DFT results

compound & symmetry & theory & V/N [Å^3/atom] \\
\hline
CrZrO4 & C2/c & r²SCAN+U & 10.2 \\